| Formula | Symmetry | Theory | Bulk modulus B [GPa] |
|---|---|---|---|
| Ru$_5$Sc$_6$Zn | Immm | r2SCAN | 138 |
| Na$_4$O$_5$Sb$_2$ | P1 | r2SCAN | 31 |
| AgCuPd$_2$ | R-3m | r2SCAN | 155 |
| CoGe$_3$Ni$_5$ | Amm2 | MACE-MPA-0 (machine-learned potential) | 177 |